With r2SCAN+rVV10, we obtain for C₁₄H₁₈O₂ (P1̄) a number of electrons in occupied 2p states per C atom of 2.9, an occupied C 2p band centre relative to the VBM of -4.59 eV, a number of electrons in occupied 1s states per H atom of 0.7, an occupied H 1s band centre relative to the VBM of -4.99 eV, a number of electrons in occupied 2p states per O atom of 4.7 and an occupied O 2p band centre relative to the VBM of -3.70 eV.

Calculations on a Rb-on-K antisite defect in orthorhombic rubidium potassium sulfide (RbKS) (Pnma, #62) (at the chemical potential limit most favorable to the defect) with r2SCAN+rVV10 with HSE06 band edges yield a formation energy at the VBM for charge state 0 of 0.07 eV.

Calculations on strontium rhodium cobalt silicide (Sr₂RhCoSi₂) (P4̄m2) (+1.2% isotropic strain within the (001) plane) with PET-OMat-S (machine-learned potential) yield a strain energy of -2.970 meV atom⁻¹ and an average in-plane stress (tensile positive) of 1.041 GPa.

Calculations on yttrium copper phosphide (YCu₃P₂) (P3̄m1) with HSE06 yield a volume of 15.1 Å³ per atom.

With r²SCAN, we obtain for a self-localized electron in ullmannite-type IrSbSe (remark: no self-trapped carrier was found) a self-trapping energy EST of 0.00 eV.

With PBEsol, we obtain for Fe₂SiGe (P4/mmm) a mean density of states in a window of roughly ±0.4 eV centred on EF of 0.578 states/eV per atom, a highest Γ-point phonon frequency of the simulation cell of 350.6 cm-1 and a mixing energy relative to FeSi and FeGe in the Pm3̄m structure of 38.01 meV atom⁻¹.

Calculations on hexagonal perovskite Ba₃MgSb₂O₉ with r2SCANh yield a calculated smallest direct band-gap energy Eg,dir of 4.82 eV, a calculated energy gap including spin-orbit interaction of 4.82 eV, a density of 6.41 g/cc and an energy above the convex hull of competing phases of -66 meV atom⁻¹.

With r2SCAN+rVV10, we obtain for barium platinum selenide (Ba₃PtSe) (P3m1) a bulk elastic modulus of 22 GPa.

With r²SCAN, we obtain for La2Ag4Ga3Sn (P-4m2) an optical absorption per unit volume of a small spherical particle in water between 400 and 700 nm of 21 μm²/μm³ and an optical absorption per unit volume of a small spherical particle in water between 700 and 1350 nm of 6.1 μm²/μm³.

Calculations on yttrium americium nitride (YAm₄N₅) (I4/m) with r²SCAN yield a Fermi-level density of states of 0.81 per eV per atom.

Calculations on barium platinum zinc phosphide (Ba₂Pt₆ZnP) (R3̄m) with r²SCAN yield a free-carrier plasma frequency of 2.84 eV, an rms band velocity at the Fermi level of 3.63 ×10⁵ m/s, a ρλ of 24.7 ×10⁻¹⁶ Ω m², a smallest intraband plasma frequency of 1.56 eV, a maximum Drude plasma frequency of 3.30 eV and a figure of merit ρλ along the optimal transport axis of 18.7 ×10⁻¹⁶ Ω m².

Calculations on the B2 LiTl (100)/trigonal GeO₂ (101̄1) interface with r2SCAN+rVV10 yield a minimum interfacial distance of 1.88 Å and an interfacial dipole of -1.47 eV.

Calculations on InSbS₂ (C2/m) with r²SCAN yield an effective mass of electrons of 0.18 m₀.

Calculations on potassium barium copper sulfide (K₃BaCu₇S₆) (C2/m) with r²SCAN yield a distance to the convex hull of 0.0 meV atom⁻¹, a cohesive energy of 3.79 eV per atom and a density of 4.08 g/cc.

With HSE06, we obtain for lanthanum yttrium carbide (LaYC₄) (P4/mmm) ((1,1) superlattice) (remark: doubtful: it includes the strain energy of another functional's geometry) a ΔHf of -0.23 eV per atom.

With r²SCAN, we obtain for barium lanthanum titanium oxide (BaLa₂Ti₃O₁₀) (Cmcm) an average net Bader charge per Ba atom of 1.64 e, an average net Bader charge per La atom of 2.17 e, an average net Bader charge per Ti atom of 2.31 e and an average net Bader charge per O atom of -1.29 e.